At the r2SCAN meta-GGA level, Al2Fe3V3 (space group R3m, #160) shows an energy above hull of 54 meV/atom, a cohesive energy of 4.61 eV/atom, a states at Fermi level of 0.03 per eV per atom, an unenhanced Sommerfeld coefficient of 0.48 mJ/(mol K²) and a density of 6.43 g/cm³.
At the r2SCAN+U level, RhNi3Cs2F12 (space group R-3m, #166) shows an energy above hull of 29 meV/atom, a states at Fermi level of 0.47 per eV per atom, an unenhanced Sommerfeld coefficient of 19.8 mJ/(mol K²) and a density of 4.67 g/cm³.
According to r2SCAN+rVV10, YbCa2Te3 (space group P-3m1, #164) has an energy above hull of 4 meV/atom, a cohesive energy of 4.26 eV/atom, a states at Fermi level of 0.28 per eV per atom, an unenhanced Sommerfeld coefficient of 3.96 mJ/(mol K²), a density of 5.60 g/cm³ and a formation energy with spin-orbit coupling of -1.874 eV/atom.
At the r2SCAN meta-GGA level, Ga2Rh4La3Si2 (space group Immm, #71) shows an energy above hull of 5 meV/atom, a cohesive energy of 5.41 eV/atom, a states at Fermi level of 0.59 per eV per atom, an unenhanced Sommerfeld coefficient of 15.4 mJ/(mol K²) and a density of 7.68 g/cm³.